We ran r2SCAN+rVV10 on a film of cubic NbRh3(110) on trigonal BaMg2As2(0001) (remark: this method failed a lab check: work of separation) and found that its ideal work of separation is 2.73 J/m².
We ran the study of adsorption in HSE06+D4 (starting from r2SCAN+rVV10's structures) on a CdInBr3(010) slab (Pnma) (slab: large) and found that its ΔE_H* (HSE06+D4) is 1.76 eV.
We ran DFT (r2SCAN) on Au6In2Ga (P-3m1) and found that its magnitude of C_Q(Ga) is 49.6 MHz and its highest zero-field quadrupole resonance frequency of the Ga nuclei is 24.8 MHz.
When CuInGe2P4 (P212121) is calculated with r2SCAN+rVV10, the cell volume per atom is 20.5 Å^3/atom.
When Pd5Al2Si (Pbam) is calculated with DFT (r2SCAN), the cell volume per atom is 14.2 Å^3/atom.
When Ag2Mg(SeO3)2 (C2/m) is calculated with r2SCAN shifted to the HSE06 gap, the direct optical absorption onset E_onset at 1 μm⁻¹ is 3.67 eV, the theoretical absorption threshold measured from the band-gap energy is 0.04 eV, the direct optical absorption onset E_onset at 10 μm⁻¹ is 4.56 eV, the α_direct at λ = 589 nm is 0.00 per μm and the photovoltaic efficiency limit of a 0.5 μm film from direct optical transitions is 0.6 %.
When Co4ZnAl5 (P4/mmm) is calculated with DFT (r2SCAN), the electric field gradient (EFG) V_zz at zinc nuclei is -1.15 ×10²¹ V/m², the quadrupole asymmetry parameter for zinc is 0.00, the magnitude of C_Q(Zn) is 3.38 MHz and the highest zero-field quadrupole resonance frequency of the Zn nuclei is 1.01 MHz.
When LiVTe2 (P63/mmc) ((0001) in-plane biaxial strain of +1%) is calculated with DFT (PBEsol), the energy relative to the unstrained structure is 1.450 meV/atom and the average in-plane stress (σ_xx + σ_yy)/2 (tensile > 0) is 1.149 GPa.
When C on As's site in Na3As (P63/mmc) (in the growth that favours it most) is calculated with r2SCAN with HSE06 band edges, the formation energy at the VBM for charge state +3 is 2.93 eV, the formation energy at the VBM for charge state +2 is 2.72 eV, the formation energy at the VBM for charge state +1 is 3.25 eV, the formation energy at the VBM for charge state 0 is 3.94 eV and the formation energy at the VBM for charge state -1 is 5.27 eV.
We ran r2SCAN+rVV10 on RbGa3Cl8 (C2/m) and found that its electric field gradient (EFG) V_zz at rubidium nuclei is -4.46 ×10²¹ V/m², its quadrupole asymmetry parameter for rubidium is 0.70, its magnitude of C_Q(Rb) is 14.4 MHz and its highest zero-field quadrupole resonance frequency of the Rb nuclei is 7.76 MHz.
When ordered Ba0.5Sr0.5Sn3 (P-6m2) is calculated with DFT (r2SCAN), the N(E_F) with SOC is 0.37 per eV per atom.
When a C-for-O substitution in B-Ta2O5 (C2/c) (Wyckoff site 8f, x = 0.11, y = 0.45, z = 0.97) is calculated with hybrid DFT (HSE06), the E(2+/4+) - E_VBM is 3.11 eV and the E_CBM - E(2+/4+) is 1.60 eV.
We ran DFT (r2SCAN) on Y4RuCu (C2/c) and found that its Fermi-level DOS projected onto Y 4d orbitals (per eV per Y atom) is 0.93, its Fermi-level DOS projected onto Ru 4d orbitals (per eV per Ru atom) is 0.32 and its Fermi-level DOS projected onto Cu 3d orbitals (per eV per Cu atom) is 0.10.
We ran r2SCAN+rVV10 on Bi2PdGeSb2O12 (P312) and found that its magnetic moment is 0.00 Bohr magnetons per atom.
We ran DFT (r2SCAN) on HfPdPt2 (P4/mmm) and found that its N(E_F) with SOC is 0.07 per eV per atom.
We ran r2SCAN+rVV10 on La2Al2I (P63/mmc) and found that its Al–Al nearest-neighbor distance is 2.54 angstrom, its closest La–Al contact distance is 3.22 angstrom and its closest La–I contact distance is 3.43 angstrom.